DFT results

r²SCAN+rVV10 gives CdZn3Se4 (space group C2) a volume of the conventional unit cell of 760.6 Å³ and a number of formula units Z of 4.
DFT (r2SCAN) predicts that SrCuZnGa (space group R3m) has a volume of the conventional unit cell (hexagonal axes, 12 atoms) of 262.3 Å³ and a volume per atom of 21.86 Å³.
DFT (r2SCAN) predicts that CoNiC2 (space group Pm) has a volume of the conventional unit cell (4 atoms) of 31.62 Å³ and a volume per atom of 7.905 Å³.
DFT (r2SCAN) gives MgInGa4S8 (space group F-43m) a volume of the conventional unit cell of 1124 Å³ and a number of formula units Z of 4.
DFT-PBEsol gives Li6MgF8 (space group Fm-3m) a volume of the conventional unit cell (60 atoms) of 543.8 Å³.
DFT (r2SCAN) predicts that Sr4ZnGa (space group P-1) has a volume of the conventional unit cell of 464.8 Å³ and a number of formula units Z of 2.
DFT (r2SCAN) predicts that Ge4Sn4S2Te5Se (space group P2/m) has a volume of the conventional unit cell of 428.5 Å³ and a number of formula units Z of 1.
DFT-PBEsol predicts that CsSbS2 (space group R-3m) has a volume of the conventional unit cell (hexagonal axes) of 339.5 Å³ and a number of formula units Z of 3.
DFT-PBE gives BaZn (space group Cmcm) a volume of the conventional unit cell (8 atoms) of 284.4 Å³ and a volume per atom of 35.55 Å³.
DFT-PBEsol predicts that fluorite-type SnO2 has a volume of the conventional unit cell of 130.6 Å³, a number of atoms in the cell of 12 and a volume per atom of 10.89 Å³.
DFT-PBEsol predicts that Ir4Co6AgRh (space group Fmm2) has a volume of the conventional unit cell (Z = 4) of 600.1 Å³.
EAM (force field) predicts that AlCo (space group R-3m) (remark: doubtful: it relaxed to a cell whose proportions differ from the given one's by over 8%) has a volume of the conventional unit cell (hexagonal axes) of 81.99 Å³ and a number of formula units Z of 3.
DFT (r2SCAN) gives spinel CuInSnS4 (space group Imma) a volume of the conventional unit cell of 582.5 Å³, a number of formula units Z of 4 and a volume per atom of 20.80 Å³.
DFT-PBEsol gives rutile ZnF2 (remark: doubtful) a volume of the conventional unit cell (Z = 2) of 69.96 Å³.
DFT-PBEsol gives InBNAs (space group R3m) a volume of the conventional unit cell (hexagonal axes) of 177.8 Å³ and a number of formula units Z of 3.
OFR2 predicts that NbV2C2 (space group R-3m) has a volume of the conventional unit cell (hexagonal axes, Z = 3) of 165.6 Å³.
DFT (r2SCAN) gives ZrNbNi2Si4 (space group P4mm) a volume of the conventional unit cell of 115.6 Å³ and a number of formula units Z of 1.
PET-MAD-S 1.6 (machine-learned potential) gives La3Au2Si4 (space group C2/m) a volume of the conventional unit cell of 410.2 Å³ and a number of atoms in the cell of 18.
DFT (r2SCAN) gives RhPdNi2Si2 (space group P4mm) a volume of the conventional unit cell of 73.71 Å³, a number of atoms in the cell of 6 and a volume per atom of 12.28 Å³.
WC predicts that PbRuO3 (space group R3m) (remark: not the ground state) has a volume of the conventional unit cell (hexagonal axes, Z = 3) of 185.4 Å³.
DFT (r2SCAN) gives RbGeH3 (space group R3m) a volume of the conventional unit cell (hexagonal axes, 15 atoms) of 273.8 Å³ and a volume per atom of 18.25 Å³.
vdW-DF2 predicts that HfNiGe (space group F-43m) has a volume of the conventional unit cell of 215.0 Å³ and a number of atoms in the cell of 12.
DFT (r2SCAN) gives BaMg2Pb (space group P4/mmm) a volume of the conventional unit cell of 129.3 Å³ and a number of atoms in the cell of 4.
rev-vdW-DF2 predicts that HgRh2NiC (space group P4/mmm) has a volume of the conventional unit cell (Z = 1) of 65.28 Å³.